Calculated properties

Hf2TiSe4S2 in P-1 | r2SCAN+D3(BJ) | cell volume V (Z = 1): 209.5 Å³
Ba2Cd2Au4ZnCu in C222 | DFT-r2SCAN | cell volume V (Z = 2): 481.2 Å³ | volume per atom: 24.06 Å³
Ba3SrO2I4 in Cm | DFT-PBE | cell volume V: 732.7 Å³ | number of atoms in the cell: 20
Cs2AgBr4 in I4/mmm | r2SCAN+rVV10 | cell volume V: 1013 Å³ | number of formula units Z: 4
Ag2PdO2 in Immm | SevenNet-0 (machine-learned potential) | cell volume V (Z = 2): 144.0 Å³
dicesium oxide (Cs2O) in Pnma | DFT-r2SCAN | cell volume V: 371.9 Å³ | number of atoms in the cell: 12
antiperovskite Y3TlC | r2SCAN+rVV10 | cell volume V (5 atoms): 117.2 Å³
Ir2CS in P63/mmc | DFT-PBEsol | cell volume V: 100.9 Å³ | number of atoms in the cell: 8